the barium chromium carbide BaCrC in P4/nmm, tetragonal was studied in r2SCAN+rVV10, where its number of electrons in occupied 5p states per Ba atom equals 6.0, its occupied Ba 5p band center relative to the Fermi level equals -14.48 eV, its number of electrons in occupied 3d states per Cr atom equals 5.0, its occupied Cr 3d band center relative to the Fermi level equals -2.55 eV, its number of electrons in occupied 2p states per C atom equals 3.5 and its occupied C 2p band center relative to the Fermi level equals -3.60 eV.
Cmcm Zr3AlN(010) on Fm-3m Cu(111), fit 2 was studied in r2SCAN+rVV10, where its work of separation per unit area equals 3.61 J/m2, its minimum interfacial distance equals 2.51 Å and its contact potential difference Φ(film) − Φ(substrate) equals -0.974 eV.
A (0001) slab of magnesium rhodium iridium germanide Mg4RhIrGe2 in P-6m2, hexagonal (top layer Mg, then RhGe and, on the other side, top layer Mg, then IrGe) was studied in r2SCAN meta-GGA, where its average surface formation energy equals 0.89 J/m2 and its directionally averaged mean tensile surface stress f equals 0.9 N/m.
Within r2SCAN meta-GGA, RuSSe in Pmn21, orthorhombic is found to have a volume of 16.9 A^3/atom.